Simulation summary

Formula; Space group; Functional; Result
Ba6Au5As; Immm; r²SCAN; "Ba–As nearest-neighbor distance 3.41 Å; Ba–Au nearest-neighbor distance 3.42 Å"
AcCe2K3S6; C2/m, #12; r2SCAN+rVV10 shifted to the HSE06 gap; "refractive index extrapolated to infinite wavelength 1.98; electronic dielectric constant 3.92; real refractive index (589 nm) 2.03; long-wavelength birefringence 0.094; refractive-index anisotropy at 589 nm 0.108; Vd 26"